First-principles data

Within DFT-r2SCAN, YAcO₂Se (space group No. 99) is found to have an rms vibrational amplitude of yttrium in the c direction at 298 K of 0.088 Å, an Y RMS displacement ⊥ c at 298 K of 0.072 Å, an rms vibrational amplitude of actinium in the c direction at 298 K of 0.092 Å, an Ac RMS displacement ⊥ c at 298 K of 0.074 Å, an rms vibrational amplitude of oxygen in the c direction at 298 K of 0.105 Å and an O RMS displacement ⊥ c at 298 K of 0.082 Å.